Simulation summary

According to r2SCAN+rVV10, RbCu2(CN)3·H2O (space group #14) has a mh* along [10−1] of 1.7 mₑ, a b-axis hole effective mass of 2.0 mₑ and a hole effective mass along a direction 29° from [101] of 46 mₑ. At the HSE06 level, LaNiC2 (space group Amm2) shows an atomic volume of 13.8 A^3/atom. According to r2SCAN+rVV10, rhombohedral KHoS2(0001) on an orthorhombic AgCuS(100) substrate has a work of separation W_sep of 0.638 J/m2, a shortest interfacial contact distance of 2.48 angstrom and an interface dipole potential step ΔV of -3.31 eV. At the r2SCAN with HSE06 band edges level, C on N's site in MgSnN2 (space group I-42d) shows an emission linewidth at 300 K for hole capture by the -1 charge state of 0.40 eV. According to PBEsol, Cu3PS4 (space group #215) has a lowest optical-branch frequency at the BZ center (negative for an imaginary mode) of 72.85 cm^-1. At the r2SCAN level, In4Ir2Mg (space group #166) shows a D(EF) with spin-orbit interaction of 0.41 per eV per atom. According to r2SCAN + SOC, negative charge carriers (e⁻) in As4HgIn4Se (space group #160) (remark: The undoped crystal's own electrons and holes change the coefficient by 10 μV/K or more up to 10¹⁸ per cm³ at 600 K and up to 10¹⁹ at 900 K, and the second set's often at heavier doping and lower temperature too. Those values hang on the gap, and on giving electrons and holes the same relaxation time. r2SCAN can close a real gap) has a maximum PF/τ at 600 K of 1.6 ×10¹⁰ W/(m K² s) and a maximum PF/τ at 900 K of 3.3 ×10¹⁰ W/(m K² s). At the r2SCAN level, O5PuSr2 (space group #15) shows a net magnetic moment μ of 0.00 Bohr magnetons per atom. At the r2SCAN level, Cs2CdGeO4 (space group I-4) shows an E_form of -1.75 eV per atom. According to r2SCAN, Ge2MgPt7 (space group #139) has a theoretical band gap with SOC of 0.00 eV. At the r2SCAN level, AgAuGaSc (space group #216) shows a gallium 4s occupation number per atom of 1.3, a barycentre of the filled part of the Ga 4s band referenced to the Fermi energy of -6.81 eV, a gallium 4p occupation number per atom of 2.8 and a barycentre of the filled part of the Ga 4p band referenced to the Fermi energy of -3.20 eV. According to r2SCAN, AgCu3 (space group #12) has an interband imaginary permittivity ε″ at 3 eV of 6.2 and an interband imaginary permittivity ε″ at 5 eV of 5.2.